{"formula": "ZnNi₂TeO₆", "sg": "R3, #146", "xc": "r2SCAN", "volume of the unit cell (hexagonal axes) [Å³]": 314.1, "number of atoms in the cell": 30}
{"formula": "HfAuCu4", "sg": "F-43m", "xc": "MACE-MPA-0 (machine-learned potential)", "cell volume V [Å³]": 334.7, "number of atoms in the cell": 24, "volume per atom [Å³]": 13.95}
{"formula": "Cd₂SSe", "sg": "P3m1, #156", "xc": "revPBE+D3(BJ)", "volume of the unit cell [Å³]": 107.3, "number of atoms in the cell": 4, "volume per atom [Å³]": 26.83}
{"formula": "HoNi₆Pt₂₄Pb intermetallic", "sg": "P4/mmm, #123", "xc": "r2SCAN", "volume of the conventional unit cell [Å³]": 481.0, "number of formula units Z": 1}
{"formula": "InGa₃AlN₅ (indium gallium aluminum nitride)", "sg": "R3m, #160", "xc": "GFN1-xTB (tight binding)", "cell volume (hexagonal axes, 30 atoms) [Å³]": 408.5}
{"formula": "YHfIr2", "sg": "P4/mmm", "xc": "SevenNet-l3i5 (machine-learned potential)", "cell volume V [Å³]": 76.76, "number of formula units Z": 1, "volume per atom [Å³]": 19.19}
{"formula": "C15 TiCo₂", "sg": "Fd-3m, #227", "xc": "PET-MAD-S 1.6 (machine-learned potential)", "conventional cell volume [Å³]": 283.9, "number of atoms in the cell": 24}
{"formula": "Ba2LaFeO6", "sg": "Fm-3m", "xc": "BLYP", "remark": "not the ground state", "cell volume V (Z = 4) [Å³]": 629.3}
{"formula": "GaCl₃ (gallium chloride)", "sg": "P-1, #2", "xc": "r2SCAN+D3(BJ)", "cell volume V [Å³]": 227.9, "number of formula units Z": 2}
{"formula": "C₂H₄As₄", "sg": "Cc, #9", "xc": "PBEsol+D3", "volume of the conventional unit cell [Å³]": 595.5, "number of formula units Z": 4, "volume per atom [Å³]": 14.89}
{"formula": "FeAl intermetallic", "sg": "Pm-3m, #221", "xc": "PBEsol", "volume of the unit cell [Å³]": 23.30, "number of formula units Z": 1}
{"formula": "Cu₃Cd intermetallic", "sg": "P6₃/mmc, #194", "xc": "r2SCAN", "unit cell volume [Å³]": 108.3, "number of atoms in the cell": 8}
{"formula": "2H-SnS2", "sg": "P-3m1", "xc": "LDA", "unit-cell volume [Å³]": 65.10, "number of atoms in the cell": 3, "volume per atom [Å³]": 21.70}
{"formula": "NiAg₅ intermetallic", "sg": "Cmmm, #65", "xc": "r2SCAN", "volume of the conventional unit cell [Å³]": 193.0, "number of formula units Z": 2}
{"formula": "ThNiPN", "sg": "P4/nmm, #129", "xc": "r2SCAN", "volume of the conventional unit cell [Å³]": 131.2, "number of atoms in the cell": 8, "volume per atom [Å³]": 16.40}
{"formula": "MoPt₂ intermetallic", "sg": "Immm, #71", "xc": "PBEsol", "unit-cell volume [Å³]": 89.16, "number of atoms in the cell": 6}
{"formula": "Ag₂CuSbS₄", "sg": "I-42m, #121", "xc": "r2SCAN", "cell volume (16 atoms) [Å³]": 358.1, "volume per atom [Å³]": 22.38}
{"formula": "MnCoPd₆ intermetallic", "sg": "P4/mmm, #123", "xc": "PBEsol", "volume of the conventional unit cell (8 atoms) [Å³]": 112.2}
{"formula": "PbZnSeTe", "sg": "R3m, #160", "xc": "LDA", "cell volume V (hexagonal axes) [Å³]": 363.1, "number of atoms in the cell": 12, "volume per atom [Å³]": 30.26}
{"formula": "MgS₃ (magnesium sulfide)", "sg": "P-42₁m, #113", "xc": "WC", "unit cell volume (8 atoms) [Å³]": 173.7, "volume per atom [Å³]": 21.72}
{"formula": "AuBSi", "sg": "P6₃/mmc, #194", "xc": "PBEsol", "conventional cell volume (Z = 2) [Å³]": 82.27, "volume per atom [Å³]": 13.71}
{"formula": "3R-ScAgO₂", "xc": "r2SCAN", "unit cell volume (hexagonal axes, 12 atoms) [Å³]": 166.4}
{"formula": "tetragonal TlInTe₂", "xc": "HSE06", "volume of the unit cell [Å³]": 543.7, "number of atoms in the cell": 16}
{"formula": "Bi₂S₂Te", "sg": "Cm, #8", "xc": "PET-OMAD-S+D3(BJ) (machine-learned potential)", "unit cell volume [Å³]": 262.4, "number of formula units Z": 2}
{"formula": "Ag5CuBi2", "sg": "Pmm2", "xc": "PBE", "cell volume [Å³]": 164.2, "number of atoms in the cell": 8}
{"formula": "Ca₃Y₂Si₃O₁₂", "sg": "Pnma, #62", "xc": "r2SCAN", "cell volume V (Z = 4) [Å³]": 1013, "volume per atom [Å³]": 12.66}
{"formula": "TaSb₂ (tantalum antimonide)", "sg": "I4/mcm, #140", "xc": "LDA", "unit cell volume (Z = 4) [Å³]": 255.0}
{"formula": "Ru3Zn", "sg": "I4/mmm", "xc": "HSE06", "unit cell volume (8 atoms) [Å³]": 106.6}
{"formula": "Be2ZnCd3O6", "sg": "P1", "xc": "SevenNet-0+D3(BJ) (machine-learned potential)", "volume of the unit cell [Å³]": 143.7, "number of atoms in the cell": 12}
{"formula": "InGa₅Te₃Se₃", "sg": "Cm, #8", "xc": "r2SCAN+D3(BJ)", "unit cell volume [Å³]": 686.6, "number of formula units Z": 2}
{"formula": "BaBiS₂F", "sg": "P4/nmm, #129", "xc": "SevenNet-l3i5 (machine-learned potential)", "volume of the unit cell (10 atoms) [Å³]": 254.0}
{"formula": "alpha-CaF₂", "xc": "r2SCAN-L", "unit-cell volume (Z = 4) [Å³]": 160.6}